First-principles data

Within DFT-r2SCAN, the Zr-Pt-Cu compound ZrPtCu4 (F-43m, cubic) is found to have a resistivity rise at 300 K of 0.36 % per K, a resistivity at 77 K of 3.6 μΩ cm, a resistivity of 8nm wire along best of three axes at 300 K of 55 μΩ cm, a current weighted mean free path at 300 K of 16 nm, a Drude lifetime at 300 K of 34 fs and an electronic thermal conductivity by Wiedemann Franz at 300 K of 35 W/(m K).

Within DFT-r2SCAN, the Hf-Co-Bi compound Hf6CoBi2 (P-62m, hexagonal) is found to have a resistivity rise at 300 K of 0.34 % per K, a resistivity at 77 K of 17 μΩ cm, a resistivity of 8nm wire along best of three axes at 300 K of 41 μΩ cm, a current weighted mean free path at 300 K of 2.8 nm, a Drude lifetime at 300 K of 5.6 fs and an electronic thermal conductivity by Wiedemann Franz at 300 K of 9.1 W/(m K).

the Sr-Pb compound Sr2Pb3 (P4/mbm, tetragonal) was studied in DFT-r2SCAN, where its resistivity rise at 300 K equals 0.34 % per K, its resistivity at 77 K equals 15 μΩ cm, its resistivity of 8nm wire along best of three axes at 300 K equals 81 μΩ cm, its current weighted mean free path at 300 K equals 3.7 nm, its Drude lifetime at 300 K equals 5.0 fs and its electronic thermal conductivity by Wiedemann Franz at 300 K equals 12 W/(m K).

Within DFT-r2SCAN, titanium aluminum carbide (Ti2AlC) (R3m, rhombohedral) is found to have a resistivity rise at 300 K of 0.44 % per K, a resistivity at 77 K of 0.90 μΩ cm, a resistivity of 8nm wire along best of three axes at 300 K of 20 μΩ cm, a current weighted mean free path at 300 K of 14 nm, a Drude lifetime at 300 K of 27 fs and an electronic thermal conductivity by Wiedemann Franz at 300 K of 52 W/(m K).

Within DFT-r2SCAN, lanthanum nickel platinum silicide (La2NiPt3Si4) (P-4m2, tetragonal) is found to have a resistivity rise at 300 K of 0.35 % per K, a resistivity at 77 K of 9.7 μΩ cm, a resistivity of 8nm wire along best of three axes at 300 K of 48 μΩ cm, a current weighted mean free path at 300 K of 3.2 nm, a Drude lifetime at 300 K of 5.2 fs and an electronic thermal conductivity by Wiedemann Franz at 300 K of 15 W/(m K).

the Hf-Au compound Hf2Au (I4/mmm, tetragonal) was studied in DFT-r2SCAN, where its resistivity rise at 300 K equals 0.34 % per K, its resistivity at 77 K equals 4.8 μΩ cm, its resistivity of 8nm wire along best of three axes at 300 K equals 40 μΩ cm, its current weighted mean free path at 300 K equals 12 nm, its Drude lifetime at 300 K equals 16 fs and its electronic thermal conductivity by Wiedemann Franz at 300 K equals 34 W/(m K).

strontium palladium gold arsenide (Sr2PdAuAs2) (P-6m2, hexagonal) was studied in PBEsol+SOC, where its resistivity rise at 300 K equals 0.35 % per K, its resistivity at 77 K equals 3.7 μΩ cm, its resistivity of 8nm wire along best of three axes at 300 K equals 25 μΩ cm, its current weighted mean free path at 300 K equals 14 nm, its Drude lifetime at 300 K equals 19 fs and its electronic thermal conductivity by Wiedemann Franz at 300 K equals 37 W/(m K).

Within DFT-r2SCAN, calcium aluminum silicide (Ca3Al2Si2) (Immm, orthorhombic) is found to have a resistivity rise at 300 K of 0.38 % per K, a resistivity at 77 K of 5.5 μΩ cm, a resistivity of 8nm wire along best of three axes at 300 K of 45 μΩ cm, a current weighted mean free path at 300 K of 9.6 nm, a Drude lifetime at 300 K of 17 fs and an electronic thermal conductivity by Wiedemann Franz at 300 K of 18 W/(m K).

Within DFT-r2SCAN, CoSbTe (Pmn2_1, orthorhombic) is found to have a resistivity rise at 300 K of 0.38 % per K, a resistivity at 77 K of 3.5 μΩ cm, a resistivity of 8nm wire along best of three axes at 300 K of 62 μΩ cm, a current weighted mean free path at 300 K of 24 nm, a Drude lifetime at 300 K of 52 fs and an electronic thermal conductivity by Wiedemann Franz at 300 K of 27 W/(m K).

Within PBEsol+SOC, TaSiAs (P4/nmm, tetragonal) is found to have a resistivity rise at 300 K of 0.38 % per K, a resistivity at 77 K of 7.1 μΩ cm, a resistivity of 8nm wire along best of three axes at 300 K of 85 μΩ cm, a current weighted mean free path at 300 K of 8.6 nm, a Drude lifetime at 300 K of 19 fs and an electronic thermal conductivity by Wiedemann Franz at 300 K of 14 W/(m K).

FeB-type HfSi (Pnma) was studied in DFT-r2SCAN, where its resistivity rise at 300 K equals 0.39 % per K, its resistivity at 77 K equals 2.4 μΩ cm, its resistivity of 8nm wire along best of three axes at 300 K equals 52 μΩ cm, its current weighted mean free path at 300 K equals 19 nm, its Drude lifetime at 300 K equals 32 fs and its electronic thermal conductivity by Wiedemann Franz at 300 K equals 41 W/(m K).